Simulation summary

BaHfAs2O8 [P-3, no. 147]; HSE06; unit-cell volume: 191.9 Å³; number of atoms in the cell: 12
AuIn2 [Fm-3m]; optB86b-vdW; volume of the conventional unit cell: 290.2 Å³; number of formula units Z: 4; volume per atom: 24.18 Å³
ThCr2Si2-type BaPd2As2 [I4/mmm, no. 139]; PBEsol; unit cell volume (Z = 2): 205.9 Å³
VRu3Ir2 [Cmcm, no. 63]; r2SCAN; unit-cell volume: 652.8 Å³; number of atoms in the cell: 48; volume per atom: 13.60 Å³
In3GaAsSb3 [Pm, no. 6]; r2SCAN; cell volume: 255.4 Å³; number of formula units Z: 1
Ca4Ga8SnGe3 [I4/mmm, no. 139]; r2SCAN; volume of the conventional unit cell: 660.6 Å³; number of formula units Z: 2; volume per atom: 20.64 Å³
ScAu [R-3m, no. 166]; PBEsol; unit cell volume (hexagonal axes): 113.5 Å³; number of atoms in the cell: 6; volume per atom: 18.91 Å³
Si3C2Ge [C2, no. 5]; SevenNet-0 (machine-learned potential); unit cell volume: 319.5 Å³; number of formula units Z: 4; volume per atom: 13.31 Å³
MgInAsSe [R3m]; PBEsol; conventional cell volume (hexagonal axes, 12 atoms): 329.4 Å³
CsLiZnTe2 [I-4m2]; PET-OMAD-S (machine-learned potential); conventional cell volume (10 atoms): 299.6 Å³
ScNb4Fe5 [P4/mmm, no. 123]; SevenNet-l3i5 (machine-learned potential); volume of the conventional unit cell (Z = 1): 146.6 Å³
W4Si3Ge5 [Imm2, no. 44]; r2SCAN; unit-cell volume: 346.5 Å³; number of formula units Z: 2